## Cr2MnTl2Te6 in #12
r2SCAN+rVV10 results
local magnetic moment on Mn: 3.90 μ_B
local magnetic moment on Cr: 3.17 μ_B

## C6H12CaO12Zn in #15
r2SCAN with spin–orbit coupling results
spin splitting of the valence band: 0.00 meV
coefficient α of the SOC-induced valence-band spin splitting: 0.00 eV Å
conduction-band spin splitting Δ_c: 0.00 meV
CB spin-splitting coefficient α: 0.00 eV Å

## hexagonal SnNi3, (10-10)-plane biaxial strain: +1.6%
HSE results
lowest Γ-point phonon frequency excluding acoustic modes (imaginary reported as negative): 98.17 cm^-1

## AuGeP in #5
r²SCAN results
Au-projected mean phonon frequency: 108 cm^-1
Ge-projected mean phonon frequency: 195 cm^-1
P-projected mean phonon frequency: 328 cm^-1